{"formula": "CuAlS2", "sg": "P42/m", "xc": "PET-OMat-S (machine-learned potential)", "formation energy [eV/atom]": -0.72}
{"formula": "Mo2ReSnS8", "sg": "#6", "xc": "r2SCAN meta-GGA", "remark": "doubtful: it includes the strain energy of another functional's geometry", "formation energy [eV/atom]": -0.52}
{"formula": "PbCd(CO3)2", "sg": "#148", "xc": "r2SCAN meta-GGA", "formation energy [eV/atom]": -1.48}
{"formula": "Hf5ZrIn6", "sg": "#71", "xc": "r2SCAN meta-GGA", "formation energy [eV/atom]": -0.29}
{"formula": "MgCo2Ga2", "sg": "P4/mbm", "xc": "r2SCAN meta-GGA", "formation energy [eV/atom]": -0.10}
{"formula": "CdSiS3", "sg": "Pc", "xc": "r2SCAN meta-GGA", "formation energy [eV/atom]": -0.72}
{"formula": "LiNH2SO3", "sg": "#29", "xc": "r2SCAN meta-GGA", "formation energy [eV/atom]": -1.23}
{"formula": "Cs2K2CdP2", "sg": "#166", "xc": "HSE06 hybrid DFT", "formation energy [eV/atom]": -0.37}
{"formula": "Rb5NaO2Te", "sg": "#123", "xc": "TM", "formation energy [eV/atom]": -1.03}
{"formula": "CsVO3", "sg": "Pbcm", "xc": "HSE06 hybrid DFT", "remark": "it relaxed far from the starting structure", "formation energy [eV/atom]": -2.43}
{"formula": "Y3Pd2Ga", "sg": "#123", "xc": "r2SCAN meta-GGA", "formation energy [eV/atom]": -0.81}
{"formula": "Co5NiCu", "sg": "#107", "xc": "PET-OMat-S (machine-learned potential)", "formation energy [eV/atom]": 0.05}
{"formula": "Bi6WO12", "sg": "R-3", "xc": "r2SCAN meta-GGA", "formation energy [eV/atom]": -1.57}
{"formula": "Mo3Sb", "sg": "#223", "xc": "SG4", "formation energy [eV/atom]": 0.03}
{"formula": "BaRhSn", "sg": "#129", "xc": "r2SCAN meta-GGA", "formation energy [eV/atom]": -0.64}
{"formula": "YMg3Au2", "sg": "#26", "xc": "r2SCAN meta-GGA", "formation energy [eV/atom]": -0.62}